Computed values

Task: estimate the r²SCAN result for langasite-type Ba3Zn3(TeO6)(PO4)2 (remark: without LO-TO splitting).
Answer: maximum zone-center phonon frequency (no LO-TO splitting) 1064 cm⁻¹

Task: estimate the LDA result for C10H6Ga2F4N4 in C2/m (+3% uniaxial strain along [001]).
Answer: calculated energy gap 3.73 eV

Task: estimate the PET-OMat-S (machine-learned potential) result for a neutral Hf-on-Cr antisite defect (site 1 of 3) in CrHfCN in P3m1 (48 atoms per supercell, pure elements as reference).
Answer: defect formation enthalpy ΔHf -2.29 eV

Q: What does r²SCAN give for Sc4NbN5 in Immm?
A: The average Bader charge of Sc is 1.84 e, the average Bader charge of Nb is 1.98 e and the average Bader charge of N is -1.87 e.

Task: estimate the HSE result for CsMgAcF6 in Imma.
Answer: calculated min. direct gap 8.30 eV, calculated Eg^SOC 8.22 eV and calculated lowest direct bandgap including spin-orbit interaction 8.22 eV

Q: What does r²SCAN give for CoMnTe6 in R-3?
A: The volume dependence of the magnetic moment, ∂ln m/∂ln V is 0.61.

Q: What does r²SCAN give for NiAlCr4S8(310) surface in F-43m (outermost layer NiCrS2 (out of NiAlCr2S4), subsurface half a plane of Cr2S4, AlCrS2 (out of NiAlCr2S4) and Cr2S4)?
A: The calculated energy gap at the surface is 0.55 eV.

Q: What does r²SCAN give for YCuGe in P63/mmc?
A: The unscreened free-electron (Drude) plasma energy is 2.65 eV, the minimum unscreened ħω_p over polarizations is 1.80 eV, the lowest plasmon energy ħω_pl is 14.72 eV, the plasmonic figure of merit −ε′/ε″ at 633 nm is 0.40, the fraction of incident sunlight absorbed by an opaque specimen is 47 % and the luminous transmittance T_lum for a 10 nm thin film is 37 %.

Task: estimate the r²SCAN result for Y2GaSi in P2_1/m.
Answer: plasma energy 2.39 eV, RMS Fermi velocity 3.75 ×10⁵ m/s, λ × ρ0 34.5 ×10⁻¹⁶ Ω m², ωp,min 0.95 eV, Drude plasma energy (maximum over directions) 3.90 eV and electrical resistivity times electron mean free path (ρ·λ) for transport along the best axis 13.8 ×10⁻¹⁶ Ω m²

Task: estimate the r²SCAN result for CaSc3Pd4 in P4/mmm.
Answer: bulk modulus B0 95 GPa

Task: estimate the r2SCAN+D3(BJ) result for Sn3SeS5 in R3.
Answer: harmonic mean of the directional hole effective masses 1.047 m_0

Q: What does r²SCAN give for Ca3ZnO in Pm-3m?
A: The E_form is -1.33 eV atom⁻¹.

Q: What does r²SCAN give for KWSbO6(011) surface in Ima2 (remark: may be polar)?
A: The γ_surf is 1.01 J/m^2.

Q: What does r2SCAN+rVV10 give for NaAgCaCl4 in Imma?
A: The principal EFG component Vzz at the Ca site is -1.12 ×10²¹ V/m², the EFG asymmetry parameter η at the Ca site is 0.98, the absolute value of the nuclear quadrupole coupling constant of calcium is 1.11 MHz and the position of the highest-frequency peak in the calcium NQR spectrum is 0.213 MHz.

Task: estimate the r²SCAN result for Y2Hf3Zn2 in R3m.
Answer: E_form -0.13 eV atom⁻¹

Task: estimate the r²SCAN result for Mg4Te3O in P-43m.
Answer: lowest zone-center optical phonon frequency (negative if imaginary) 59.03 cm⁻¹

Q: What does r²SCAN give for Ag2ZnGeTe4 in I-4?
A: The cell volume per atom is 30.5 Å^3/atom.

Task: estimate the r²SCAN result for Ba2MgZn3 in Cmcm.
Answer: single-crystal elastic constant C11 52.2 GPa, single-crystal elastic constant C12 15.4 GPa, single-crystal elastic constant C13 16.9 GPa, single-crystal elastic constant C22 35.4 GPa, single-crystal elastic constant C23 12.4 GPa and single-crystal elastic constant C33 30.9 GPa

Task: estimate the r2SCAN+U+rVV10 result for BiTiO3 in P1.
Answer: calculated density 7.22 g cm⁻³, decomposition energy ΔEd (compound minus competing phases) 48 meV/atom and density of states at the Fermi level 0.04 per eV per atom

Task: estimate the r²SCAN result for Sc3GeN2 in P6_3/mmc.
Answer: phonon MFP at 50% of cumulative κL at 300 K from the Boltzmann transport equation with r2SCAN 48.5 nm and Γ_4ph/Γ_total of heat-carrying phonons at 300 K (r2SCAN, BTE) 9.2 %

Q: What does r²SCAN give for CaY5Rh6 in Immm?
A: The shear modulus G is 39.4 GPa, the Young's modulus (Y) is 106 GPa, the Poisson's coefficient ν is 0.34, the calculated density is 7.69 g cm⁻³, the K is 109 GPa and the universal anisotropic index is 0.01.

Task: estimate the r2SCAN+rVV10 result for Sc2GeTe4 in C2/m.
Answer: hole effective mass mh* at 10° from [001] 0.32 m_0, hole effective mass along b 0.67 m_0 and hole effective mass at 10° from the a* axis 1.2 m_0

Task: estimate the r²SCAN result for LiMg4InSi in P4/mmm.
Answer: photon-energy span of the hyperbolic band 0.00 eV, chroma C* 9, CIE L* 82, colour coordinate a* 1, CIE b* -9 and minimum plasma frequency over polarization directions 1.88 eV

Q: What does HSE give for La2ZrSe5 in Pnma?
A: The calculated min. direct gap is 1.42 eV and the calculated Eg^SOC is 1.34 eV.